First-principles data

compound & space group & method & result \\
\hline
C5H4CdN10 & P-1 & r2SCAN+rVV10 & electron effective mass along a 6.3 mₑ \\
Tl$_{2}$CoGeO$_{6}$ & R3 & r2SCAN+U & conduction-band effective mass parallel to the ab plane 0.20 mₑ; electron m* (∥ c) 0.23 mₑ \\
PbAu$_{2}$S$_{4}$ & I4$_{1}$/a & r2SCAN & conduction-band effective mass parallel to the ab plane 0.86 mₑ; electron m* (∥ c) 1.1 mₑ \\
BaSrNI & R-3m & r2SCAN+rVV10 & conduction-band effective mass parallel to the ab plane 0.50 mₑ; electron m* (∥ c) 0.67 mₑ \\
CuSb$_{2}$F$_{8}$ & C2/m & r2SCAN+rVV10 & effective electron mass at 4° to the c direction 12 mₑ; electron effective mass along b 17 mₑ; m$_{e}$* at 4° from the (100) plane normal 36 mₑ \\
johachidolite (CaAlB$_{3}$O$_{7}$) & - & r2SCAN & electron m* (∥ c) 0.71 mₑ; electron effective mass along a 1.0 mₑ; electron effective mass along b 1.5 mₑ \\
Cs$_{2}$Ga$_{2}$Sb$_{2}$O$_{7}$ & P-3m1 & r2SCAN & conduction-band effective mass parallel to the ab plane 0.74 mₑ; electron m* (∥ c) 1.6 mₑ \\
C13H16ClNOS & P-1 & r2SCAN+rVV10 & effective mass of electrons at an angle of 7° to the crystallographic b axis 6.2 mₑ; effective electron mass at 9° to the ab-plane normal 34 mₑ \\
Eu2SiSe4 & P21/m & r2SCAN+rVV10 & effective electron mass at 2° to the c direction 0.38 mₑ; electron effective mass along b 0.57 mₑ; m$_{e}$* at 2° from the (100) plane normal 0.64 mₑ \\
Gd$_{2}$NBr$_{3}$ & P-1 & r2SCAN+rVV10 & m$_{e}$* at 13° from the (100) plane normal 4.5 mₑ; effective electron mass at 7° to the c direction 10 mₑ; effective electron mass at 7° to the b* axis 20 mₑ \\
Sm$_{5}$As$_{2}$O$_{10}$Cl & C2/m & r2SCAN & effective electron mass at 7° to the ab-plane normal 0.79 mₑ; effective electron mass at 7° to the a direction 0.89 mₑ; electron effective mass along b 0.98 mₑ \\
RbBe$_{2}$MoF$_{8}$ & R-3 & r2SCAN+U & conduction-band effective mass parallel to the ab plane 30 mₑ \\